Calculations on PtCu5 (#12) with WC yield a cell volume of 144.9 Å³ and a number of atoms in the cell of 12.
Calculations on ordered TlLiSe0.5Te0.5 (#99) with HSE06 yield a cell volume of 159.2 Å³ and a number of atoms in the cell of 6.
Calculations on SrZnO2 (Pnma) with r2SCAN yield a cell volume of 220.2 Å³ and a number of atoms in the cell of 16.
Calculations on ordered TiCl1.5Br1.5 (#6) with optB88-vdW yield a cell volume (8 atoms) of 206.8 Å³.
With PBE, we obtain for NaAuTe (#194) a cell volume of 166.5 Å³, a number of formula units Z of 2 and a volume per atom of 27.74 Å³.
With PBE, we obtain for Mo2SiGe3 (#6) a cell volume of 187.6 Å³, a number of formula units Z of 2 and a volume per atom of 15.64 Å³.
Calculations on Mg12Zn3GeSe16 (#217) with HSEsol yield a cell volume (Z = 2) of 1629 Å³ and a volume per atom of 25.46 Å³.
With r2SCAN, we obtain for TiSnSi2O8 (#5) (remark: doubtful: the cells may differ in a second way, such as a distortion that only some of them made, so their differences needn't come from the stated change) a cell volume of 450.3 Å³, a number of atoms in the cell of 24 and a volume per atom of 18.76 Å³.
With vdW-DF3-opt2, we obtain for SnS2 (#60) a cell volume (Z = 4) of 272.0 Å³.
With HISS, we obtain for Co2Al2Ge (#164) a cell volume of 63.96 Å³, a number of formula units Z of 1 and a volume per atom of 12.79 Å³.
With PBEsol, we obtain for TiNbCu3Al (#38) a cell volume of 166.3 Å³ and a number of atoms in the cell of 12.
Calculations on NbPdTe5 (#62) with r2SCAN+rVV10 yield a cell volume (Z = 4) of 772.0 Å³.
Calculations on Hf3TiO8 (#71) with PET-OMat-S (machine-learned potential) yield a cell volume of 292.7 Å³, a number of formula units Z of 2 and a volume per atom of 12.19 Å³.
With r2SCAN+rVV10, we obtain for Rb3TaS4 (#62) a cell volume of 1007 Å³ and a number of atoms in the cell of 32.
Calculations on HgZnSi2As4 (I-4) with r2SCAN yield a cell volume of 363.4 Å³ and a number of formula units Z of 2.
Calculations on Mn2GeAs (#187) with r2SCAN yield a cell volume (4 atoms) of 66.84 Å³.